Computed values

Task: estimate the r2SCAN+rVV10 result for Fm-3m Ca(100) on Fm-3m LaS(100).
Answer: interfacial work of separation 0.735 J m⁻², shortest interatomic distance across the interface 2.87 Å and work function difference (Ca minus LaS) 0.835 eV

Q: What does r2SCAN+rVV10 give for Fe(110)/Sn-terminated Zr2SnC(0001)?
A: The interfacial work of separation is 3.51 J m⁻², the work of adhesion (lesser of the work of separation and twice the metal surface energy) is 3.51 J m⁻², the contact angle is 76 ° and the vertical distance across the interface is 2.27 Å.

Q: What does r2SCAN+rVV10 give for a Rh(100) [Fm-3m]/Ba3GeO(010) [Pnma] stack (remark: this method failed a lab check: work of separation)?
A: The interfacial work of separation is 1.77 J m⁻².

Task: estimate the r2SCAN+rVV10 result for an InP(110) [F-43m]/AgCoO2(10-10) [P63/mmc] stack.
Answer: interfacial work of separation 0.924 J m⁻², shortest interatomic distance across the interface 2.17 Å and interface dipole barrier -0.242 eV

Task: estimate the r2SCAN+rVV10 result for a CaHBr(001) [P4/nmm]/Si(100) [Fd-3m] stack, coincidence cell 2.
Answer: interfacial work of separation 0.256 J m⁻², shortest interatomic distance across the interface 3.20 Å and interface dipole barrier -0.199 eV

Q: What does r2SCAN+rVV10 give for a Ni2In3(0001) [P-3m1]/As2Te3(001) [C2/m] stack (remark: this method failed a lab check: work of separation)?
A: The interfacial work of separation is 1.24 J m⁻².

Q: What does r2SCAN+rVV10 give for an InGaP2(001) [P-4m2] [zincblende (100)]/Cu2WS4(001) [I-42m] stack?
A: The interfacial work of separation is 0.48 J m⁻², the shortest interatomic distance across the interface is 2.82 Å and the interface dipole barrier is -0.01 eV.

Q: What does r2SCAN+rVV10 give for F-43m ZnSe(110) on Fd-3m La2Hf2O7(110)?
A: The interfacial work of separation is 0.721 J m⁻², the shortest interatomic distance across the interface is 1.96 Å and the interface dipole barrier is 1.57 eV.

Task: estimate the r2SCAN+rVV10 result for P-3m1 La2O3(0001) on R-3c InF3(0001).
Answer: interfacial work of separation 1.15 J m⁻², shortest interatomic distance across the interface 2.05 Å and interface dipole barrier -0.73 eV

Q: What does r2SCAN+rVV10 give for a MoTe2(0001) [P63/mmc]/InGaSb2(112) [P-4m2] [zincblende (110)] stack?
A: The interfacial work of separation is 0.24 J m⁻², the shortest interatomic distance across the interface is 3.75 Å and the interface dipole barrier is 0.02 eV.

Task: estimate the r2SCAN+rVV10 result for a CdSe(100) [F-43m]/CuI(100) [F-43m] stack, coincidence cell 2.
Answer: interfacial work of separation 1.27 J m⁻², shortest interatomic distance across the interface 2.35 Å and interface dipole potential step 0.02 eV

Q: What does r2SCAN+rVV10 give for P-6m2 WC(10-10) on P-62m CaAgP(10-10) (remark: this method failed a lab check: work of separation)?
A: The interfacial work of separation is 2.43 J m⁻².

Q: What does r2SCAN+rVV10 give for P213 PtAl(100) on Cmcm InPO4(011) (remark: this method failed a lab check: work of separation)?
A: The interfacial work of separation is 1.41 J m⁻².

Q: What does r2SCAN+rVV10 give for Pm-3m SrTl(110) on R32 Ga7Te10(01-12) (remark: this method failed a lab check: work of separation)?
A: The interfacial work of separation is 1.25 J m⁻².

Task: estimate the r2SCAN+rVV10 result for a BaPd(010) [Cmcm]/NiSb(10-10) [P63/mmc] stack.
Answer: interfacial work of separation 1.60 J m⁻², shortest interatomic distance across the interface 2.62 Å and work function difference (BaPd minus NiSb) -2.66 eV

Q: What does r2SCAN+rVV10 give for a BaO(100) [Fm-3m]/As2Te3(100) [C2/m] stack?
A: The interfacial work of separation is 0.333 J m⁻², the shortest interatomic distance across the interface is 2.13 Å and the interface dipole barrier is -1.66 eV.

Q: What does r2SCAN+rVV10 give for R-3m TlErS2(0001) on Ibam Ba2ZnSb2(110)?
A: The interfacial work of separation is 0.67 J m⁻², the shortest interatomic distance across the interface is 3.16 Å and the interface dipole barrier is 0.48 eV.

Q: What does r2SCAN+rVV10 give for P-3m1 SnSe2(0001) on Amm2 BaTiO3(100)?
A: The interfacial work of separation is 0.436 J m⁻² and the shortest interatomic distance across the interface is 3.36 Å.

Task: estimate the r2SCAN+rVV10 result for a LaCu2(10-10) [P6/mmm]/Mo2N(100) [I41/amd] stack.
Answer: interfacial work of separation 3.50 J m⁻², shortest interatomic distance across the interface 1.92 Å and work function difference (LaCu2 minus Mo2N) 0.07 eV

Q: What does r2SCAN+rVV10 give for a Nb3S4(10-10) [P63/m]/YGe(111) [Cmcm] stack?
A: The interfacial work of separation is 1.83 J m⁻², the shortest interatomic distance across the interface is 2.46 Å and the work function difference (Nb3S4 minus YGe) is -0.13 eV.

Task: estimate the r2SCAN+rVV10 result for Mo(110)/Y2O3(110) (remark: this method failed a lab check: a work of adhesion's change between two substrates).
Answer: interfacial work of separation 1.47 J m⁻², work of adhesion (lesser of the work of separation and twice the metal surface energy) 1.47 J m⁻² and contact angle 124 °

Task: estimate the r2SCAN+rVV10 result for I4/m Ta4N5(100) on C2/m Zn2V2O7(111) (remark: this method failed a lab check: work of separation).
Answer: interfacial work of separation 2.61 J m⁻²

Task: estimate the r2SCAN+rVV10 result for an YRh2(110) [Fd-3m]/Na2PtO2(011) [Immm] stack (remark: this method failed a lab check: work of separation).
Answer: interfacial work of separation 1.26 J m⁻²

Task: estimate the r2SCAN+rVV10 result for a CsF(100) [Fm-3m]/Y2O3(110) [Ia-3] stack.
Answer: interfacial work of separation 0.80 J m⁻², shortest interatomic distance across the interface 2.22 Å and interface dipole barrier -1.42 eV